DFT results

Formula; Symmetry; Case; Theory; Remark; Result
RbAg2PSeS3; #8; -; r2SCAN shifted to the HSE06 gap; -; "static index of refraction (electronic only) 2.34; high-frequency relative permittivity 5.46; real part of the complex refractive index at 589 nm 2.48; long-wavelength refractive-index anisotropy 0.149; birefringence (λ = 589 nm) 0.177; direct absorption onset at α = 1 μm⁻¹ 3.14 eV"
NaLuTe2; #166; -; perturbation theory (r2SCAN); -; electronic contribution to the dielectric constant as entered in AMSET 6.6
Sr8Ir2In; #12; -; r2SCAN; -; average volume per atom 36.4 Å3/atom
Zr3Ti3MnSb2; #189; (10-10) facet; r2SCAN; -; vacuum work function 3.80 eV
PbHg2Zn2Se5; #160; -; MS0; doubtful: it includes the strain energy of another functional's geometry; E_form -0.38 eV atom⁻¹
Ta5WRu4; #123; -; HSE06; -; DOS near EF (about ±0.2 eV) 0.741 states/eV per atom
PtAuGa2; #12; -; r2SCAN; -; "bare intraband plasma frequency ħω_p 7.66 eV; minimum unscreened plasma energy over polarizations 5.26 eV; lowest bulk plasmon energy 12.76 eV; negative of the ratio of the real to the imaginary part of the permittivity at 633 nm 0.62; solar-weighted absorptance of an optically thick sample 31 %; luminous transmittance T_lum for a 10 nm thin film 33 %"
glassy Ti0.92La0.08O1.96; -; -; r2SCAN with HSE06's shift; a learned potential made the glass; "theoretical Eg (Tauc) 4.052 eV; RI at 633 nm 2.396"
EuZn2Ge2; #129; -; PBEsol; -; "plasma energy of the carriers of each spin 2.5 eV; density of states at the Fermi level per spin 0.21 per eV per atom; electron–phonon coupling constant λ for each spin channel 0.22; λtr (each spin) 0.31"
YN(100) with a Bi(01-12) overlayer; -; -; r2SCAN+rVV10; -; "shortest interatomic distance across the interface 2.98 Å; interface dipole potential step ΔV 0.98 eV"
YAgCr2O8; #119; -; r2SCAN; -; "EFG Vzz (Ag) 0.27 ×10²¹ V/m²; Ag-site field-gradient asymmetry parameter 0.00; EFG Vzz (Y) 2.46 ×10²¹ V/m²; Y-site field-gradient asymmetry parameter 0.00"
HfPt4; #87; same cell size and shape as VPt4; HSEsol; -; DOS near EF (about ±0.2 eV) 0.629 states/eV per atom
Zr2RhGa; #11; -; r2SCAN; -; "imaginary part of the dielectric constant due to interband transitions at 0.5 eV 66; imaginary part of the dielectric constant due to interband transitions at 0.75 eV 47; imaginary part of the dielectric constant due to interband transitions at 1 eV 35; imaginary part of the dielectric constant due to interband transitions at 1.25 eV 28; imaginary part of the dielectric constant due to interband transitions at 1.5 eV 26; imaginary part of the dielectric constant due to interband transitions at 2 eV 19"
Mn3FeN4; I-42m; -; r2SCAN + SOC; -; spin magnetisation 0.92 T
La3SbS2; #71; -; HSE06; -; theoretical fundamental gap including spin–orbit effects 0.00 eV
β-magnesium molybdate; -; Mo_Mg, Wyckoff 4i, at 0.2 0 0.36 in direct coordinates; r2SCAN with HSE06 band edges; -; "trap level Et − Ev (+/0) 4.20 eV; trap depth Ec − Et (+/0) 1.00 eV; trap level Et − Ev (0/−) 4.77 eV; trap depth Ec − Et (0/−) 0.43 eV"
Fe8Ni; #139; -; r2SCAN; -; "EFG Vzz (Ni) 3.77 ×10²¹ V/m²; Ni-site field-gradient asymmetry parameter 0.00; magnitude of the Ni quadrupole coupling constant 14.8 MHz; highest ν_NQR(Ni) 7.39 MHz"
chromium germanium telluride; #148; (0001) facet, terminated by 3 Te over Ge; r2SCAN+rVV10; -; surface formation energy 0.16 J/m^2
SrNi2Te3O8Cl2; #14; -; r2SCAN+U+rVV10; -; average volume per atom 16.7 Å3/atom
Cu2ZnSiSe2S2; #5; Co_Zn; r2SCAN with HSE06 band edges; further charges may be stable; "zero-phonon line energy E_ZPL for capture of a hole by the defect with charge -1 1.52 eV; relaxation energy for hole capture in charge state -1 0.18 eV; average phonon energy for hole capture in charge state -1 33 meV; lower-bound Huang-Rhys factor for capture of a hole by the defect with charge -1 5.4; classical energy barrier for hole capture by multiphonon emission at charge -1 2.55 eV; PL peak position for radiative hole capture by the -1 charge state 1.34 eV"
Hf2VS3Se3; P3m1; on the lattice of Hf2SnS3Se3; optB88-vdW; -; "DOS near EF (about ±0.2 eV) 0.485 states/eV per atom; spin polarisation near the Fermi level 84.33 %; max. atomic spin moment ms 1.388 Bohr magnetons"
EuYSi2O7; #5; -; r2SCAN; -; E_form -3.33 eV atom⁻¹
La8Ir3Te4S; R-3m; 193Ir Mössbauer spectrum; r2SCAN+rVV10; -; isomer shift at Ir nuclei with respect to a metallic Ir absorber 3.62 mm/s
Al2IrO6; P42/mnm; -; r2SCAN; -; "average on-site force constant of Al 270 N/m; average on-site force constant of Ir 838 N/m; average on-site force constant of O 282 N/m"